{"compound": "W2Nb2ZrHf", "space_group": "Pmma", "method": "DFT-LDA", "cell volume V (12 atoms) [Å³]": 218.9}
{"compound": "NiCoAs", "space_group": "Pnma", "method": "r2SCAN meta-GGA", "conventional cell volume [Å³]": 143.8, "number of formula units Z": 4, "volume per atom [Å³]": 11.98}
{"compound": "CsNCO", "space_group": "R3m", "method": "PBE0", "unit-cell volume (hexagonal axes) [Å³]": 331.0, "number of atoms in the cell": 12}
{"compound": "ThFe2SiC", "space_group": "Cmcm", "method": "r2SCAN meta-GGA", "cell volume V (20 atoms) [Å³]": 297.6}
{"compound": "Ga5InN6", "space_group": "P4/mmm", "method": "DFT (PBEsol)", "unit cell volume (Z = 1) [Å³]": 120.5}
{"compound": "Sc3As2Se", "space_group": "Immm", "method": "r²SCAN+SOC", "unit-cell volume [Å³]": 245.5, "number of formula units Z": 2}
{"compound": "YHfFe2Co2", "space_group": "Imm2", "method": "MACE-MPA-0 (machine-learned potential)", "volume of the unit cell [Å³]": 178.7, "number of atoms in the cell": 12}
{"compound": "ordered PbTe0.5Se0.5", "space_group": "R-3m", "method": "r2SCAN meta-GGA", "unit-cell volume (hexagonal axes, 12 atoms) [Å³]": 384.8, "volume per atom [Å³]": 32.07}
{"compound": "AlZnZr2", "space_group": "Pmmm", "method": "r²SCAN+D3(BJ)-ATM+SOC", "unit-cell volume [Å³]": 74.22, "number of formula units Z": 1}
{"compound": "PbZn4S3Se2", "space_group": "Imm2", "method": "DFT (PBEsol)", "unit cell volume [Å³]": 458.3, "number of atoms in the cell": 20}
{"compound": "NaCl-type RbBr", "method": "LAK", "conventional cell volume (8 atoms) [Å³]": 325.3}
{"compound": "Au7Cr", "space_group": "Fm-3m", "method": "DFT (PBEsol)", "conventional cell volume [Å³]": 537.0, "number of formula units Z": 4}